Computed values

- Ti5MoCo4 (P4/mmm): EAM (force field) (remark: without LO-TO splitting) highest zone-center phonon frequency 268 cm-1
- HfRuGa5 (P4/mmm): PBEsol (remark: without LO-TO splitting) highest zone-center phonon frequency 278 cm-1
- CaBi2O6 (P42/mnm): r2SCAN (remark: without LO-TO splitting) highest zone-center phonon frequency 653 cm-1
- GaTaO4 (Cmmm): r2SCAN (remark: without LO-TO splitting) highest zone-center phonon frequency 838 cm-1
- Ru, uniaxial strain ε = +1.5% along [0001]: EAM (force field) (remark: without LO-TO splitting) highest zone-center phonon frequency 342 cm-1
- GaAlNP (Pmc2_1): PET-MAD-S 1.6 (machine-learned potential) (remark: without LO-TO splitting) highest zone-center phonon frequency 691 cm-1
- Ba2FeAgO6 (Fm-3m): CHGNet 0.3.0 (machine-learned potential) (remark: not the ground state; without LO-TO splitting) highest zone-center phonon frequency 542 cm-1
- Mg4SnSe2Te3 (R3m), +2% biaxial strain parallel to (0001), zero out-of-plane strain: r2SCAN (remark: without LO-TO splitting) highest zone-center phonon frequency 278 cm-1
- Sr2ScAuO6 (Fm-3m), on the lattice of Ba2ScAuO6: r2SCAN+D3(BJ) (remark: without LO-TO splitting) highest zone-center phonon frequency 735 cm-1
- Zr3PtCu2Al3 (P-62m): EAM (force field) (remark: doubtful: it relaxed to a cell whose proportions differ from the given one's by over 8%; without LO-TO splitting) highest zone-center phonon frequency 336 cm-1
- GdLuO3 (Pnma): r2SCAN (remark: without LO-TO splitting) highest zone-center phonon frequency 645 cm-1
- FrAuS (Cmcm): PBEsol (remark: without LO-TO splitting) highest zone-center phonon frequency 350 cm-1